When Y<sub>3</sub>InO<sub>6</sub> (#148) is calculated with r2SCAN, the V<sub>zz</sub> at the Y nucleus is -7.43 ×10²¹ V/m² and the EFG asymmetry parameter η at the Y site is 0.48.
When CaLaO<sub>2</sub>I (#11) is calculated with r2SCAN+rVV10, the V<sub>zz</sub> at the Ca nucleus is 5.43 ×10²¹ V/m², the EFG asymmetry parameter η at the Ca site is 0.19, the Ca quadrupolar coupling constant C<sub>Q</sub> (absolute value) is 5.36 MHz, the Ca NQR frequency ν<sub>NQR</sub> (highest line) is 1.14 MHz, the V<sub>zz</sub> at the La nucleus is 13.0 ×10²¹ V/m² and the EFG asymmetry parameter η at the La site is 0.02.
We ran r2SCAN on YMnCoC<sub>2</sub> (#119) and found that its V<sub>zz</sub> at the Co nucleus is 3.11 ×10²¹ V/m², its EFG asymmetry parameter η at the Co site is 0.00, its Co quadrupolar coupling constant C<sub>Q</sub> (absolute value) is 31.6 MHz, its Co NQR frequency ν<sub>NQR</sub> (highest line) is 6.78 MHz, its V<sub>zz</sub> at the C nucleus is 1.31 ×10²¹ V/m² and its EFG asymmetry parameter η at the C site is 0.91.
When CsK(OH)I (#11) is calculated with r2SCAN+rVV10, the V<sub>zz</sub> at the Cs nucleus is 6.24 ×10²¹ V/m², the EFG asymmetry parameter η at the Cs site is 0.41, the Cs quadrupolar coupling constant C<sub>Q</sub> (absolute value) is 0.518 MHz, the Cs NQR frequency ν<sub>NQR</sub> (highest line) is 0.109 MHz, the V<sub>zz</sub> at the K nucleus is 1.25 ×10²¹ V/m² and the EFG asymmetry parameter η at the K site is 0.02.